Simulation summary

With r2SCAN meta-GGA, we obtain for Ca3PtGa3Sn2 in P-62m a resistivity times mean free path along worst axis of 32.4 ×10⁻¹⁶ Ω m².
With r2SCAN+rVV10, we obtain for R-3m NiCl$_{2}$(0001) covered by P6$_{3}$mc AlN(10-10) a work of separation of 0.351 J/m², a shortest distance across of 3.35 Å and an interface dipole of 0.0936 eV.
With r2SCAN meta-GGA, we obtain for Al$_{3}$N$_{2}$Sb in P3m1 (using the Al$_{3}$N$_{2}$As cell parameters) a lowest optical phonon at the zone centre (negative if imaginary) of 65.89 cm⁻¹.
With r2SCAN+rVV10, we obtain for the Pb(110)/single-layer InSe junction a unrelaxed work of separation of 0.357 J/m², a spacing of 2.982 Å, a work function of the contact of 3.760 eV and a change of vacuum level on adding the sheet of 0.472 eV.